Simulation summary

Task: estimate the r²SCAN result for triclinic Cd15 Hg8 Re1 S8 Se16 [P1].
Answer: magnetization M 0.00 Bohr magnetons per atom

Task: estimate the r²SCAN result for monoclinic Rh2 Ta1 [C2/m].
Answer: Drude plasma frequency 3.99 eV, square root of the mean-square Fermi velocity 3.79 ×10⁵ m/s, product of resistivity and mean free path 12.9 ×10⁻¹⁶ Ω m², minimum plasma frequency 3.27 eV, maximum Drude plasma frequency 4.54 eV and electrical resistivity times electron mean free path (ρ·λ) for transport along the best axis 10.2 ×10⁻¹⁶ Ω m²

Q: What does r²SCAN give for hexagonal Co1 La3 Te1 [P6$_3$/m]?
A: The ⟨μ$_{spin}$(Co)⟩ including induced moments is 2.77 μ_B.

Task: estimate the r²SCAN+rVV10 result for triclinic C$_8$H$_{14}$O$_8$ [P$\bar{1}$].
Answer: conduction-band effective mass 14.00 m_e

Task: estimate the r²SCAN and r²SCAN+rVV10 result for monoclinic Br7 S1 Ta3 [Cm].
Answer: highest linear electro-optical (Pockels) coefficient 13.5 pm/V, largest EO figure of merit n³r 128 pm/V and highest n³r normalized by the relative permittivity in the field direction 27.0 pm/V

Q: What does r²SCAN give for LiRh3Ga2 [Cmmm]?
A: The formation enthalpy is -0.64 eV atom⁻¹.

Q: What does r²SCAN give for monoclinic As1 Hg2 O7 V1 [Cm]?
A: The V$_{zz}$(V) is 4.52 ×10²¹ V/m², the electric field gradient asymmetry η at the vanadium nucleus is 0.33, the magnitude of the V quadrupole coupling constant is 5.68 MHz, the highest pure quadrupole resonance frequency of vanadium is 1.20 MHz, the V$_{zz}$(As) is 9.73 ×10²¹ V/m² and the electric field gradient asymmetry η at the arsenic nucleus is 0.11.

Task: estimate the r²SCAN result for cubic Cu1 Mg1 Ni1 Sc1 [F$\bar{4}$3m].
Answer: average QTAIM atomic volume of Sc 11.0 Å³, average QTAIM atomic volume of Mg 5.7 Å³, average QTAIM atomic volume of Ni 22.8 Å³ and average QTAIM atomic volume of Cu 21.8 Å³